At the r2SCAN level, Sr3In2O6 [I4/mmm, #139] shows an elastic constant (C11) of 154 GPa, an elastic constant (C12) of 122 GPa, an elastic constant (C13) of 59.1 GPa, an elastic constant (C33) of 173 GPa, an elastic constant (C44) of 32.7 GPa and an elastic constant (C66) of 72.0 GPa.
According to r2SCAN, Pd5AgAl6 [P2/m] has an elastic constant (C44) of 86.6 GPa, an elastic constant (C55) of 27.2 GPa, an elastic constant (C66) of 88.6 GPa, an elastic constant (C15) of -0.9 GPa, an elastic constant (C25) of 0.5 GPa and an elastic constant (C35) of -0.6 GPa.
At the r2SCAN level, Y2Ru2Sn2C [C2/m, #12] shows an elastic constant (C44) of 70.5 GPa, an elastic constant (C55) of 42.2 GPa, an elastic constant (C66) of 31.9 GPa, an elastic constant (C15) of 14.6 GPa, an elastic constant (C25) of 15.0 GPa and an elastic constant (C35) of -2.8 GPa.
At the r2SCAN level, YIrSn [Pnma, #62] shows an elastic constant (C44) of 55.4 GPa, an elastic constant (C55) of 17.6 GPa and an elastic constant (C66) of 39.5 GPa.
At the r2SCAN level, La3PdAg3 [Imm2, #44] shows an elastic constant (C44) of 6.7 GPa, an elastic constant (C55) of 5.9 GPa and an elastic constant (C66) of 23.2 GPa.
According to r2SCAN+U, NiCrO(PO4) [C2/c, #15] has an elastic constant (C46) of 3.7 GPa.
According to r2SCAN, ScAg2Zn2 [Cm, #8] has an elastic constant (C44) of 12.9 GPa, an elastic constant (C55) of 13.3 GPa, an elastic constant (C66) of 42.8 GPa, an elastic constant (C15) of 8.2 GPa, an elastic constant (C25) of -9.4 GPa and an elastic constant (C35) of 0.3 GPa.
According to r2SCAN, Ba3LaAl8 [R3m, #160] has an elastic constant (C11) of 99.2 GPa, an elastic constant (C12) of 24.6 GPa, an elastic constant (C13) of 25.6 GPa, an elastic constant (C33) of 99.5 GPa, an elastic constant (C44) of 37.2 GPa and an elastic constant (C14) of 0.5 GPa.
According to r2SCAN+rVV10, AgAlSnTe4 [I-4] has an elastic constant (C11) of 42.6 GPa, an elastic constant (C12) of 19.4 GPa, an elastic constant (C13) of 26.7 GPa, an elastic constant (C33) of 44.5 GPa, an elastic constant (C44) of 22.8 GPa and an elastic constant (C66) of 18.8 GPa.
At the r2SCAN level, ordered Ba0.5Sr0.5InGe [P-3m1, #164] shows an elastic constant (C11) of 95.8 GPa, an elastic constant (C12) of 23.5 GPa, an elastic constant (C13) of 20.9 GPa, an elastic constant (C33) of 58.0 GPa, an elastic constant (C44) of 30.1 GPa and an elastic constant (C14) of -9.5 GPa.
According to r2SCAN, Mg6RuGa2 [P-62m, #189] has an elastic constant (C11) of 126 GPa, an elastic constant (C12) of 32.1 GPa, an elastic constant (C13) of 33.5 GPa, an elastic constant (C33) of 100 GPa and an elastic constant (C44) of 30.8 GPa.
According to r2SCAN, Zr2MoO4(PO4)2 [Pbcn, #60] has an elastic constant (C44) of 48.4 GPa, an elastic constant (C55) of 29.8 GPa and an elastic constant (C66) of 29.8 GPa.